When C<sub>22</sub>H<sub>18</sub>Cl<sub>4</sub>O<sub>4</sub> in C2/m is calculated with r²SCAN+rVV10, the electrons per atom (filled shells, Cl 3p) is 5.0 and the band centre from the valence band top (filled shells, Cl 3p) is -4.20 eV.

We ran GGA-PBEsol on the Ir<sub>Pd</sub> defect in Co<sub>3</sub>Pd in P4/mmm (site fraction 1/8) and found that its density of states within about 0.4 eV of the Fermi level is 1.127 states/eV per atom, its spin polarisation near the Fermi level is -58.53 %, its net spin moment of the cell is 43.3 μB and its largest spin moment on one atom is 1.796 μB.